First-principles data

At the r2SCAN+U level, Ba2 Li2 O6 Pu1 (R-3m) shows a cell volume V (hexagonal axes) of 484.1 Å³, a number of atoms in the cell of 33 and a volume per atom of 14.67 Å³. At the r2SCAN+rVV10 level, aluminum tantalate (Pbcn) shows a unit cell volume (24 atoms) of 238.8 Å³. At the PET-MAD-S 1.6 (machine-learned potential) level, S3 Se1 Te1 Zn5 (Imm2) shows a volume of the unit cell of 437.2 Å³, a number of atoms in the cell of 20 and a volume per atom of 21.86 Å³. At the r2SCAN level, SRO (P321) shows a unit cell volume (Z = 6) of 425.4 Å³. At the PBE+D4 level, silicon carbide (Cm) shows a volume of the conventional unit cell of 173.6 Å³ and a number of atoms in the cell of 16. At the PBEsol level, Cd2ZnS3 (P3m1) shows a cell volume of 137.3 Å³ and a number of atoms in the cell of 6. At the HSE06 level, Ru1 W2 (Cmmm) shows a cell volume of 181.4 Å³, a number of atoms in the cell of 12 and a volume per atom of 15.12 Å³. At the r2SCAN level, As2 Cu1 Eu2 Ni1 (Pc) shows a unit cell volume of 244.8 Å³ and a number of atoms in the cell of 12. According to r2SCAN, Ge1 Ni5 Ti1 (P-1) has a unit cell volume (28 atoms) of 319.2 Å³. At the r2SCAN+rVV10 level, Br6 Cs2 Pb1 Pd1 (Fm-3m) shows a unit-cell volume (40 atoms) of 1364 Å³. According to MACE-MPA-0 (machine-learned potential), Si3Ge3N8 (Pm) has a cell volume of 162.1 Å³ and a number of atoms in the cell of 14. According to PBEsol, Si2 Sn1 (Imm2) has a volume of the unit cell (12 atoms) of 292.6 Å³ and a volume per atom of 24.38 Å³.